Simulation summary

crystal & symmetry & theory & refractive index at long wavelengths & electronic permittivity & refractive index at 589 nm & birefringence at long wavelengths & birefringence at 589 nm & onset of direct absorption at 1 per μm [eV] \\
\hline
orthorhombic Cu$_3$YPb$_2$Sr$_2$O$_8$ & Pmna, orthorhombic & r2SCAN shifted to the HSE06 gap & 2.39 & 5.69 & 2.60 & 0.147 & 0.252 & 2.47 \\